{"compound": "Sr2BiV3O11", "space_group": "P-1", "method": "r2SCAN", "energy above hull [meV/atom]": 0.0, "cohesive energy [eV/atom]": 5.72, "density [g/cm³]": 4.82, "formation energy with spin-orbit coupling [eV/atom]": -2.679}
{"compound": "ScGaAl", "space_group": "Pnma", "method": "r2SCAN", "states at the Fermi level per eV per atom of its element (Sc 3d)": 1.22, "states at the Fermi level per eV per atom of its element (Ga 4s)": 0.025, "states at the Fermi level per eV per atom of its element (Ga 4p)": 0.18, "states at the Fermi level per eV per atom of its element (Al 3p)": 0.33}
{"compound": "AgInCl4", "space_group": "I-4", "system": "at 6 GPa", "method": "r2SCAN", "volume [Å³ per atom]": 22.9}
{"compound": "C18H32Cl2CoN12O4", "space_group": "P-1", "method": "r2SCAN+rVV10", "formation energy [eV per atom]": -0.28}
{"compound": "NbNi12Ge3", "space_group": "P4/mmm", "method": "r2SCAN", "interband ε2 (3 eV)": 14, "interband ε2 (5 eV)": 9.1}
{"compound": "SrWO4", "space_group": "P4/nbm", "system": "Li on Sr's site, in the growth that favours it most", "method": "r2SCAN with HSE06 band edges", "formation energy with Fermi level in mid gap [eV]": 1.00}
{"compound": "BaMg3Au2", "space_group": "P6/mmm", "method": "r2SCAN", "states at Fermi level with spin-orbit coupling [per eV per atom]": 0.49}
{"compound": "TaVMo6", "space_group": "Cmmm", "method": "r2SCAN", "width of hyperbolic range [eV]": 0.00, "mean interband ε2 from 800 to 2500 nm": 34}
{"compound": "sulvanite copper niobium sulfide", "space_group": "P-43m", "system": "Cl_{S} defect", "method": "HSE06", "transition level above valence band (+1/0) [eV]": 1.59, "transition level below conduction band (+1/0) [eV]": 1.04}
{"compound": "Ti3Mo2Zn(101) surface", "space_group": "P4/mmm", "system": "6.0 Å film", "method": "r2SCAN+SOC", "work function [eV]": 3.43}
{"compound": "CsPdGaF6", "space_group": "P312", "method": "r2SCAN", "nearest neighbours (Ga–F) [Å]": 1.90, "nearest neighbours (Pd–F) [Å]": 2.19, "nearest neighbours (Cs–F) [Å]": 2.98}
{"compound": "La4AlSn8", "space_group": "Pmm2", "method": "r2SCAN", "volume [Å³ per atom]": 29.0}
{"compound": "AgCuAl2O4", "space_group": "P-6m2", "system": "Er on Ag's site, in the growth that favours it most", "method": "r2SCAN with HSE06 band edges", "remark": "further charges may be stable", "formation energy with Fermi level in mid gap [eV]": 6.35}
{"compound": "K3MnBr5", "space_group": "I4/mcm", "method": "r2SCAN+U+rVV10", "electron mass (in the ab plane) [m_e]": 2.1, "electron mass (along c) [m_e]": 1.9}
{"compound": "ordered Sc0.25In0.5Al0.25N", "space_group": "I-4", "method": "MACE-MPA-0 (machine-learned potential)", "remark": "without LO-TO splitting", "highest zone-center phonon [cm⁻¹]": 626}
{"compound": "Zr4NiGe", "space_group": "I422", "method": "r2SCAN", "unscreened plasma energy of free electrons [eV]": 2.96, "least unscreened plasma energy over polarisations [eV]": 2.74, "lowest plasmon [eV]": 16.90, "plasmonic quality −ε1/ε2 at 633 nm": 0.38, "sunlight absorbed by an opaque piece [%]": 38, "daylight through a 10 nm film [%]": 28}
{"compound": "TiMo4Ga2", "space_group": "Pmm2", "method": "r2SCAN", "energy above competing phases [meV/atom]": 4, "states at Fermi level [per eV per atom]": 0.42}
{"compound": "Y4TiO4Se4(20-1) surface", "space_group": "C2/m", "system": "Se termination above Y, from the bulk band edges", "method": "r2SCAN", "surface electron affinity [eV]": 5.22}
{"compound": "NiCo2O6", "space_group": "Cmce", "method": "r2SCAN+U+rVV10", "exfoliation energy [meV/Å²]": 21.2, "exfoliation energy [meV/atom]": 48, "exfoliation energy from a better stacking [meV/Å²]": 22.7, "layer ionisation energy [eV]": 8.75}
{"compound": "C4H17N8O4PS2", "space_group": "P-1", "method": "r2SCAN+rVV10", "energy above hull [meV/atom]": 73, "cohesive energy [eV/atom]": 4.15, "density [g/cm³]": 1.69}
{"compound": "ordered Ba0.25Sr0.75O", "space_group": "Cmmm", "system": "V_{Ba} defect, in the growth that favours it most", "method": "r2SCAN with HSE06 band edges", "remark": "further charges may be stable", "formation energy with Fermi level at valence band top (charge -1) [eV]": 3.45, "formation energy with Fermi level at valence band top (charge -2) [eV]": 4.56}
{"compound": "Zr5SnP2", "space_group": "I4/mcm", "method": "r2SCAN", "plasma frequency [eV]": 2.38, "rms Fermi velocity [×10⁵ m/s]": 2.26, "resistivity times mean free path [×10⁻¹⁶ Ω m²]": 21.4, "lowest plasma frequency [eV]": 2.36, "highest plasma frequency [eV]": 2.42, "resistivity times mean free path along best axis [×10⁻¹⁶ Ω m²]": 19.9}
{"compound": "Ni2Ge", "space_group": "Pnma", "method": "r2SCAN", "states at the Fermi level [per eV per atom]": 0.51}
{"compound": "SrGa4O7", "space_group": "C2/c", "system": "+1.6% uniaxial strain along [001], other dimensions held", "method": "r2SCAN+D4", "energy relative to the unstrained cell [meV/atom]": 2.066, "uniaxial stress, positive in tension [GPa]": 2.926}